{"formula": "Ba2SiP2", "sg": "P21/c, no. 14", "xc": "hybrid DFT (HSE06)", "calculated VBM–CBM gap [eV]": 0.80}